DFT results

Calculations on Bi(BF4)3 (P63/m) with r²SCAN yield a √⟨u_c²⟩ of Bi at 298 K of 0.087 Å, a r.m.s. amplitude of thermal vibration of Bi transverse to the c-axis at T = 298 K of 0.117 Å, a √⟨u_c²⟩ of B at 298 K of 0.100 Å, a r.m.s. amplitude of thermal vibration of B transverse to the c-axis at T = 298 K of 0.123 Å, a √⟨u_c²⟩ of F at 298 K of 0.163 Å and a r.m.s. amplitude of thermal vibration of F transverse to the c-axis at T = 298 K of 0.165 Å.
Calculations on Na2Cr2TiS6 (C2/m) with r²SCAN yield an rms displacement u_rms of Ti along [100] at T = 298 K of 0.111 Å, an RMS atomic displacement (Ti, b axis, 298 K) of 0.110 Å, a √⟨u_c²⟩ of Ti at 298 K of 0.108 Å, an rms displacement u_rms of S along [100] at T = 298 K of 0.087 Å, an RMS atomic displacement (S, b axis, 298 K) of 0.088 Å and a √⟨u_c²⟩ of S at 298 K of 0.097 Å.
With r2SCAN+rVV10, we obtain for CsHg5Cl11 (C2/m) an rms displacement u_rms of Cs along [100] at T = 298 K of 0.198 Å, an RMS atomic displacement (Cs, b axis, 298 K) of 0.173 Å, a √⟨u_c²⟩ of Cs at 298 K of 0.136 Å, an rms displacement u_rms of Hg along [100] at T = 298 K of 0.171 Å, an RMS atomic displacement (Hg, b axis, 298 K) of 0.193 Å and a √⟨u_c²⟩ of Hg at 298 K of 0.173 Å.
Calculations on Ti2Rh (I4/mmm) with r²SCAN yield a √⟨u_c²⟩ of Ti at 298 K of 0.064 Å, a r.m.s. amplitude of thermal vibration of Ti transverse to the c-axis at T = 298 K of 0.061 Å, a √⟨u_c²⟩ of Rh at 298 K of 0.065 Å and a r.m.s. amplitude of thermal vibration of Rh transverse to the c-axis at T = 298 K of 0.063 Å.
With r²SCAN, we obtain for SrTi(PO4)2 (C2/c) an rms displacement u_rms of Sr along [100] at T = 298 K of 0.092 Å, an RMS atomic displacement (Sr, b axis, 298 K) of 0.100 Å, a √⟨u_c²⟩ of Sr at 298 K of 0.103 Å, an rms displacement u_rms of Ti along [100] at T = 298 K of 0.075 Å, an RMS atomic displacement (Ti, b axis, 298 K) of 0.067 Å and a √⟨u_c²⟩ of Ti at 298 K of 0.071 Å.
With r²SCAN, we obtain for M'-LuTaO4 (P2/c) an rms displacement u_rms of Lu along [100] at T = 298 K of 0.062 Å, an RMS atomic displacement (Lu, b axis, 298 K) of 0.068 Å, a √⟨u_c²⟩ of Lu at 298 K of 0.064 Å, an rms displacement u_rms of Ta along [100] at T = 298 K of 0.056 Å, an RMS atomic displacement (Ta, b axis, 298 K) of 0.060 Å and a √⟨u_c²⟩ of Ta at 298 K of 0.053 Å.
With r²SCAN, we obtain for ordered NiGe0.75Si0.25 (P21/m) an rms displacement u_rms of Si along [100] at T = 298 K of 0.074 Å, an RMS atomic displacement (Si, b axis, 298 K) of 0.073 Å and a √⟨u_c²⟩ of Si at 298 K of 0.076 Å.
Calculations on monoclinic NbTe2 with r2SCAN+rVV10 yield an rms displacement u_rms of Nb along [100] at T = 298 K of 0.091 Å, an RMS atomic displacement (Nb, b axis, 298 K) of 0.102 Å, a √⟨u_c²⟩ of Nb at 298 K of 0.088 Å, an rms displacement u_rms of Te along [100] at T = 298 K of 0.095 Å, an RMS atomic displacement (Te, b axis, 298 K) of 0.090 Å and a √⟨u_c²⟩ of Te at 298 K of 0.095 Å.
Calculations on ordered MgTe0.5Se0.5 (I-42d) with r2SCAN+rVV10 yield a √⟨u_c²⟩ of Mg at 298 K of 0.131 Å, a r.m.s. amplitude of thermal vibration of Mg transverse to the c-axis at T = 298 K of 0.132 Å, a √⟨u_c²⟩ of Te at 298 K of 0.124 Å, a r.m.s. amplitude of thermal vibration of Te transverse to the c-axis at T = 298 K of 0.122 Å, a √⟨u_c²⟩ of Se at 298 K of 0.116 Å and a r.m.s. amplitude of thermal vibration of Se transverse to the c-axis at T = 298 K of 0.120 Å.
Calculations on Sr2BN2F (Pnma) with r²SCAN yield an rms displacement u_rms of Sr along [100] at T = 298 K of 0.092 Å, an RMS atomic displacement (Sr, b axis, 298 K) of 0.093 Å, a √⟨u_c²⟩ of Sr at 298 K of 0.101 Å, an rms displacement u_rms of B along [100] at T = 298 K of 0.093 Å, an RMS atomic displacement (B, b axis, 298 K) of 0.091 Å and a √⟨u_c²⟩ of B at 298 K of 0.093 Å.
With r²SCAN, we obtain for CuCoPtS4 (Imma) an rms displacement u_rms of Pt along [100] at T = 298 K of 0.060 Å, an RMS atomic displacement (Pt, b axis, 298 K) of 0.056 Å, a √⟨u_c²⟩ of Pt at 298 K of 0.057 Å, an rms displacement u_rms of S along [100] at T = 298 K of 0.069 Å, an RMS atomic displacement (S, b axis, 298 K) of 0.069 Å and a √⟨u_c²⟩ of S at 298 K of 0.068 Å.
With r2SCAN+rVV10, we obtain for MnPS3 (P-31m) a √⟨u_c²⟩ of Mn at 298 K of 0.149 Å, a r.m.s. amplitude of thermal vibration of Mn transverse to the c-axis at T = 298 K of 0.108 Å, a √⟨u_c²⟩ of P at 298 K of 0.112 Å, a r.m.s. amplitude of thermal vibration of P transverse to the c-axis at T = 298 K of 0.086 Å, a √⟨u_c²⟩ of S at 298 K of 0.124 Å and a r.m.s. amplitude of thermal vibration of S transverse to the c-axis at T = 298 K of 0.099 Å.
With r2SCAN+rVV10, we obtain for antimonselite (Sb2Se3) an rms displacement u_rms of Sb along [100] at T = 298 K of 0.131 Å, an RMS atomic displacement (Sb, b axis, 298 K) of 0.121 Å, a √⟨u_c²⟩ of Sb at 298 K of 0.144 Å, an rms displacement u_rms of Se along [100] at T = 298 K of 0.124 Å, an RMS atomic displacement (Se, b axis, 298 K) of 0.114 Å and a √⟨u_c²⟩ of Se at 298 K of 0.121 Å.
Calculations on Sc2O2(SeO3) (P21/c) with r²SCAN yield an rms displacement u_rms of Sc along [100] at T = 298 K of 0.075 Å, an RMS atomic displacement (Sc, b axis, 298 K) of 0.068 Å, a √⟨u_c²⟩ of Sc at 298 K of 0.067 Å, an rms displacement u_rms of Se along [100] at T = 298 K of 0.071 Å, an RMS atomic displacement (Se, b axis, 298 K) of 0.090 Å and a √⟨u_c²⟩ of Se at 298 K of 0.076 Å.
Calculations on Y2Ag2Se3S (Cm) with r²SCAN yield an rms displacement u_rms of Ag along [100] at T = 298 K of 0.132 Å, an RMS atomic displacement (Ag, b axis, 298 K) of 0.135 Å, a √⟨u_c²⟩ of Ag at 298 K of 0.188 Å, an rms displacement u_rms of Y along [100] at T = 298 K of 0.100 Å, an RMS atomic displacement (Y, b axis, 298 K) of 0.097 Å and a √⟨u_c²⟩ of Y at 298 K of 0.096 Å.
Calculations on CuNb3O8 (P21/c) with r²SCAN yield an rms displacement u_rms of O along [100] at T = 298 K of 0.085 Å, an RMS atomic displacement (O, b axis, 298 K) of 0.081 Å and a √⟨u_c²⟩ of O at 298 K of 0.084 Å.